With GFN1-xTB (tight binding), we obtain for Ru7Al (Fm-3m) a cell volume (32 atoms) of 429.4 Å³. Calculations on SiP2O7 (P63/m) with r2SCAN meta-GGA yield a cell volume (20 atoms) of 232.0 Å³. Calculations on RbKPtTe2 (Imm2) with DFT (PBEsol) yield a unit-cell volume (Z = 2) of 330.3 Å³. Calculations on Ge2SiN4 (P21/m) with DFT-LDA yield a cell volume of 162.3 Å³ and a number of formula units Z of 2.